DFT results

rigid-ion Morse (force field) gives rock-salt NiO (remark: not the ground state) a cell volume V (8 atoms) of 73.54 Å³.